compound & symmetry & method & result \\
\hline
ScTi4Fe5Sn5 & R3m & PBE & cell volume (hexagonal axes, 45 atoms) 844.6 Å³ \\
Ti$_{2}$Ni$_{8}$IrPtAl$_{4}$ & No. 35 & r²SCAN & cell volume 397.1 Å³; number of atoms in the cell 32 \\